Calculations on C6H6N4O3Pb (P-1) with r2SCAN+rVV10 yield an electron effective mass along a direction 11° from [100] of 4.6 m_0, a m_e* at 21° from the (010) plane normal of 12 m_0 and an electron effective mass along a direction 14° from the reciprocal axis c* of 31 m_0. With r2SCAN+U+rVV10, we obtain for Ti3BrCl7 (P1) a m_e* at 9° from b of 28 m_0.